Simulation summary

When NbSnPtS₆ (P3m1, No. 156) is calculated with PBEsol+DMFT, the long-time d-shell moment in the paramagnet (maximum over sites) is 0.227 Bohr magnetons, the max. instantaneous d moment is 1.684 Bohr magnetons and the mass enhancement factor is 1.168.

We ran DFT-r2SCAN on Sc₂Pd₇Au₃ (Fmmm, No. 69) and found that its unscreened Drude plasma energy is 3.80 eV, its smallest eigenvalue of the unscreened plasma frequency tensor is 2.73 eV, its energy of the lowest-lying plasmon is 8.96 eV, its plasmonic quality factor −ε1/ε2 at 633 nm is 0.00, its solar absorptance of an opaque sample is 41 % and its T_lum (film thickness 10 nm) is 21 %.